DFT results

[r²SCAN+rVV10 with HSE06 band edges] Zn3TeSe2 (Cc), Li on Zn's site, site 4a at 0.02 0.24 0.5, in the growth that favours it most: formation energy with Fermi level in mid gap = 0.03 eV
[r²SCAN with HSE06 band edges] breyite (calcium metasilicate) (P-1, #2), point defect Ca_i, Δμ at the growth limit of lowest defect ΔHf (remark: further charges may be stable): formation energy with Fermi level in mid gap = 1.96 eV
[r²SCAN with HSE06 band edges] neodymium iodate (P21/c, #14), point defect N_O, Wyckoff 4e, x = 0.36, y = 0.09, z = 0.95, equilibrated with the competing phases the compound would decompose into (remark: further charges may be stable): formation energy with Fermi level in mid gap = 4.89 eV
[r²SCAN with HSE06 band edges] orthorhombic calcium titanate, point defect V_Ti, Δμ at the growth limit of lowest defect ΔHf (remark: By its imaginary polar vibration the perfect crystal would distort at 0 K, and these numbers are for the undistorted form): formation energy with Fermi level in mid gap = 3.60 eV
[r²SCAN with HSE06 band edges] ordered GaAs0.875P0.125 (F-43m, #216), point defect Si_Ga, 16e site at (0.13, 0.13, 0.13), most favorable growth conditions for the defect: formation energy with Fermi level in mid gap = 0.33 eV
[r²SCAN with HSE06 band edges] Dy3AgGeS7 (P63, #173), point defect Mg_Dy, Δμ at the growth limit of lowest defect ΔHf (remark: further charges may be stable): formation energy with Fermi level in mid gap = 0.72 eV
[r²SCAN+rVV10 with HSE06 band edges] CdInPS (R3m), F on S's site, in the growth that favours it most: formation energy with Fermi level in mid gap = 0.78 eV
[r²SCAN+rVV10 with HSE06 band edges] BaMg2Bi2 (P-3m1, #164), point defect La_Ba, Δμ at the growth limit of lowest defect ΔHf: formation energy with Fermi level in mid gap = -0.14 eV
[r²SCAN with HSE06 band edges] Y2Hf2O5Se2 (I4/mmm, #139), point defect V_Hf, Δμ at the growth limit of lowest defect ΔHf (remark: further charges may be stable): formation energy with Fermi level in mid gap = 3.16 eV
[r²SCAN+rVV10 with HSE06 band edges] CuGa3As2Te2 (P-4m2, #115), point defect As_Te, Δμ at the growth limit of lowest defect ΔHf: formation energy with Fermi level in mid gap = 0.19 eV
[r²SCAN with HSE06 band edges] strontium gallium tantalate (I4/m, #87), point defect Ga_Sr, Δμ at the growth limit of lowest defect ΔHf: formation energy with Fermi level in mid gap = 2.41 eV